Within r2SCAN+rVV10, tetragonal Y2Ge2O7(100)/tetragonal TlInTe2(110) is found to have a shortest distance across of 2.19 Å. Within r2SCAN+rVV10, Pm-3m LaPd3(111) on P63/mmc BN(0001) is found to have a shortest distance across of 3.10 Å and an interface dipole of 0.82 eV. cubic Cu3Au(110)/trigonal Mg3Nb6O11(11-20) was studied in r2SCAN+rVV10, where its shortest distance across equals 1.91 Å and its interface dipole equals 1.22 eV. Fd-3m NdMg2(110) on F-43m ZnS(110) was studied in r2SCAN+rVV10, where its shortest distance across equals 2.46 Å and its interface dipole equals -1.31 eV.